* HfPdGa2 (Pnma): r2SCAN distance between the nearest palladium and gallium atoms 2.52 Å, distance between the nearest hafnium and gallium atoms 2.83 Å
* Rb4SeS (R-3m): r2SCAN+rVV10 distance between the nearest rubidium and sulfur atoms 3.33 Å, distance between the nearest rubidium and selenium atoms 3.42 Å